First-principles data

With r2SCAN, we obtain for Ni₄As in #87 a magnitude of the As quadrupole coupling constant of 28.3 MHz and a highest-frequency As NQR line of 14.1 MHz.
Calculations on AgPbInF6 in P42nm with r2SCAN yield a main component Vzz of the EFG tensor at Ag of 3.70 ×10²¹ V/m², a silver electric field gradient (EFG) asymmetry parameter of 0.83, a main component Vzz of the EFG tensor at Pb of 8.97 ×10²¹ V/m², a lead electric field gradient (EFG) asymmetry parameter of 0.08, a main component Vzz of the EFG tensor at In of -3.51 ×10²¹ V/m² and an indium electric field gradient (EFG) asymmetry parameter of 0.91.
Calculations on AgNiSc₂ in #123 with r2SCAN yield a free-carrier plasma frequency of 5.72 eV, a square root of the mean-square Fermi velocity of 5.44 ×10⁵ m/s, a λ × ρ0 of 8.48 ×10⁻¹⁶ Ω m², an ωp,min of 5.63 eV, a largest principal plasma frequency of 5.76 eV and a resistivity–mean free path product along the best axis of 8.39 ×10⁻¹⁶ Ω m².
Calculations on NaBiGeS3 in P21/m with r²SCAN+rVV10 yield an electron effective mass m* of 0.43 m_0.
Calculations on Al₂ZnTe₂Se₂ in #1 with r²SCAN+rVV10 yield a largest phonon frequency in the Brillouin zone of 375 cm-1, a maximum ωLO(Γ) of 375 cm-1, a phonon band center of 178 cm-1, a Debye temp. (from avg. phonon frequency) of 341 K, a widest gap in the phonon density of states of 77 cm-1 and a vibrational energy at 0 K of 33.1 meV/atom.
Calculations on wurtzite-stannite CdCu₂SiS₄ with r2SCAN yield a modulus of rigidity (G) of 30.7 GPa, a Young's modulus of 81.7 GPa, a Poisson's ratio σ of 0.33, a calculated density of 4.30 g/cm³, a K of 80.0 GPa and an AU of 0.24. When it is measured, the density is 4.27 g/cm³ (orthorhombic, X-ray density).
Calculations on palladium dioxide in #166 with r²SCAN+rVV10 yield a phonon free energy Fph(50 K) of 79 meV/atom, a phonon free energy Fph(100 K) of 78 meV/atom, a phonon free energy Fph(200 K) of 71 meV/atom, a phonon free energy Fph(298 K) of 59 meV/atom, a phonon free energy Fph(600 K) of -11 meV/atom and a phonon free energy Fph(1000 K) of -159 meV/atom.
With r²SCAN+rVV10, we obtain for Pm-3m VIr3(111) on Pnma SnSe(100) (remark: this method failed a lab check: work of separation) a work of separation (WoS) of 1.70 J/m².